Computed values

At the DFT (r2SCAN) level, a neutral missing phosphorus atom in Fr2AsP2 (No. 69) (supercell of 30 atoms) shows a net spin moment of the cell of 1 μB and a largest spin moment on one atom of 0.229 μB.

According to TASK, S substituting for Cl (12-fold site) in Ba2SrCl6 (P-62m) (2.78% S) has a net spin moment of the cell of 1 μB and a largest spin moment on one atom of 0.468 μB.

According to TASK, cesium-site barium in Cs2MoF6 (No. 164) (1 out of 6) has a net spin moment of the cell of 7.009 μB.

According to rVV10, tellurium-site arsenic (site 1 of 3) in Ga4Al4Te3Se5 (No. 156) (1 out of 9) (remark: doubtful) has a net spin moment of the cell of 0.332 μB and a largest spin moment on one atom of 0.040 μB.